{"formula": "K3B6O10Br", "sg": "R3m", "case": "vacancy on the bromine sublattice", "xc": "r2SCAN with HSE06 band edges", "emission width at 300 K (hole capture at charge 0) [eV]": 0.49}
{"formula": "wolframite-type InVO4", "case": "fluorine replacing oxygen, Wyckoff position 4g (0.29, 0.4, 0.04)", "xc": "r2SCAN with HSE06 band edges", "remark": "further charges may be stable", "emission width at 300 K (hole capture at charge 0) [eV]": 0.55}
{"formula": "RuPSe", "sg": "P21/c", "case": "Br on Se's site", "xc": "r2SCAN with HSE06 band edges", "emission width at 300 K (hole capture at charge 0) [eV]": 0.24}
{"formula": "4H-SiC", "case": "zinc replacing carbon, 2b site (1/3, 2/3, 0.44)", "xc": "DFT-HSE06", "remark": "further charges may be stable", "emission width at 300 K (hole capture at charge 0) [eV]": 0.40}
{"formula": "AgAuCl4", "sg": "C2/c", "case": "silver-on-gold antisite defect", "xc": "r2SCAN+rVV10 with HSE06 band edges", "remark": "further charges may be stable", "emission width at 300 K (hole capture at charge -1) [eV]": 0.33}
{"formula": "In2SnO5", "sg": "Cmcm", "case": "vacancy on the indium sublattice", "xc": "r2SCAN with HSE06 band edges", "remark": "further charges may be stable", "emission width at 300 K (hole capture at charge 0) [eV]": 0.63}
{"formula": "2H-GaP", "case": "phosphorus-on-gallium antisite defect", "xc": "r2SCAN with HSE06 band edges", "emission width at 300 K (electron capture at charge +1) [eV]": 0.37}
{"formula": "Pb2ZrTiO6", "sg": "R3m", "case": "interstitial Ru", "xc": "DD-RSH-CAM", "remark": "further charges may be stable", "emission width at 300 K (hole capture at charge +1) [eV]": 0.49}